{"compound": "Pd2AgBi", "space_group": "P4/mmm", "method": "r2SCAN", "field gradient Vzz (Pd) [×10²¹ V/m²]": -1.46, "field gradient's asymmetry (Pd)": 0.00, "quadrupole coupling size (Pd) [MHz]": 23.2, "highest NQR line (Pd) [MHz]": 6.97, "field gradient Vzz (Ag) [×10²¹ V/m²]": 3.61, "field gradient's asymmetry (Ag)": 0.00}
{"compound": "La4IrGe", "space_group": "P21/m", "method": "r2SCAN", "field gradient Vzz (Ge) [×10²¹ V/m²]": -4.85, "field gradient's asymmetry (Ge)": 0.15, "quadrupole coupling size (Ge) [MHz]": 23.0, "highest NQR line (Ge) [MHz]": 3.82}
{"compound": "CaCo6P4", "space_group": "P-6m2", "method": "r2SCAN", "field gradient Vzz (Ca) [×10²¹ V/m²]": -1.62, "field gradient's asymmetry (Ca)": 0.07, "quadrupole coupling size (Ca) [MHz]": 1.60, "highest NQR line (Ca) [MHz]": 0.343}
{"compound": "SrAg7Zn5", "space_group": "Imm2", "method": "r2SCAN", "field gradient Vzz (Sr) [×10²¹ V/m²]": 1.35, "field gradient's asymmetry (Sr)": 0.70, "quadrupole coupling size (Sr) [MHz]": 9.93, "highest NQR line (Sr) [MHz]": 1.59}
{"compound": "Hf3Zr2As2", "space_group": "C2/m", "method": "r2SCAN", "field gradient Vzz (Zr) [×10²¹ V/m²]": -6.25, "field gradient's asymmetry (Zr)": 0.22, "quadrupole coupling size (Zr) [MHz]": 26.6, "highest NQR line (Zr) [MHz]": 7.90, "field gradient Vzz (As) [×10²¹ V/m²]": 4.89, "field gradient's asymmetry (As)": 0.98}
{"compound": "CsNaPuF6", "space_group": "P-31c", "method": "r²SCAN+U", "field gradient Vzz (Cs) [×10²¹ V/m²]": -4.03, "field gradient's asymmetry (Cs)": 0.50, "quadrupole coupling size (Cs) [MHz]": 0.334, "highest NQR line (Cs) [MHz]": 0.070, "field gradient Vzz (Na) [×10²¹ V/m²]": -0.28, "field gradient's asymmetry (Na)": 0.89}
{"compound": "Ba5SiAt4", "space_group": "I4/m", "method": "r²SCAN+rVV10", "field gradient Vzz (Si) [×10²¹ V/m²]": 1.92, "field gradient's asymmetry (Si)": 0.00, "field gradient Vzz (At) [×10²¹ V/m²]": 5.28, "field gradient's asymmetry (At)": 0.11}
{"compound": "CoPdIrO6", "space_group": "P-31c", "method": "r²SCAN+U", "field gradient Vzz (Co) [×10²¹ V/m²]": 10.3, "field gradient's asymmetry (Co)": 0.00, "quadrupole coupling size (Co) [MHz]": 105, "highest NQR line (Co) [MHz]": 22.5, "field gradient Vzz (O) [×10²¹ V/m²]": -10.1, "field gradient's asymmetry (O)": 0.39}